Compound  Symmetry  Method  Result
MgCoRhSi  F-43m  r2SCAN  energy above the ground-state hull 73 meV atom⁻¹; atomisation energy per atom 4.62 eV/atom; total DOS at the Fermi energy 0.26 per eV per atom; γ_bare 2.48 mJ/(mol K²); ρ 7.15 g/cm3
Ti4Ta2Mo  P-1  r2SCAN  energy above the ground-state hull 76 meV atom⁻¹; atomisation energy per atom 5.75 eV/atom; total DOS at the Fermi energy 1.25 per eV per atom; γ_bare 20.65 mJ/(mol K²); ρ 8.99 g/cm3; energy of formation including the spin-orbit interaction 0.005 eV/atom
rhombohedral In2Pd2MgLi2  R-3m  r2SCAN  energy above the ground-state hull 0.0 meV atom⁻¹; atomisation energy per atom 3.13 eV/atom; total DOS at the Fermi energy 0.28 per eV per atom; γ_bare 4.55 mJ/(mol K²); ρ 6.70 g/cm3
hexagonal GaIr3Zr2  P6_3/mmc  r2SCAN  energy above the ground-state hull 46 meV atom⁻¹; atomisation energy per atom 6.79 eV/atom; total DOS at the Fermi energy 0.67 per eV per atom; γ_bare 9.48 mJ/(mol K²); ρ 13.82 g/cm3; energy of formation including the spin-orbit interaction -0.860 eV/atom